Q: What does r²SCAN give for the tetragonal VAu4(3 0 1) surface (I4/m, no. 87)?
A: The E_vac − E_F is 4.46 eV.

Q: What does LDA give for rhombohedral Zn7S3SeTe3 (R3m, no. 160)?
A: The computed energy band gap is 0.15 eV.

Task: estimate the r²SCAN result for orthorhombic Cu4AuGa2 (Immm, no. 71).
Answer: computed energy band gap 0.00 eV

Task: estimate the r2SCAN+U result for orthorhombic CsMnNpCl6 (Imma, no. 74).
Answer: energy above the convex hull 92 meV/atom and crystallographic density D_x 3.27 g cm⁻³

Q: What does GGA-PBEsol give for triclinic BaCa5Ir2O12 (P1, no. 1)?
A: The volume is 14.4 Å3/atom.

Task: estimate the r²SCAN result for orthorhombic La2Cu5Ga (Cmcm, no. 63).
Answer: interband contribution to ε_2 at 0.5 eV 100, interband contribution to ε_2 at 0.75 eV 59, interband contribution to ε_2 at 1 eV 43, interband contribution to ε_2 at 1.25 eV 31, interband contribution to ε_2 at 1.5 eV 24 and interband contribution to ε_2 at 2 eV 13

Q: What does r2SCAN+rVV10 give for rhombohedral Ba2CuO2F (R-3m, no. 166) (remark: doubtful)?
A: The harmonic mean of the directional hole effective masses is 5.349 m_e.

Q: What does r2SCAN+rVV10 give for fcc Al(111) on a palmierite-type Sr3V2O8(0001) substrate (remark: this method failed a lab check: work of separation)?
A: The work of separation W_sep is 0.655 J/m².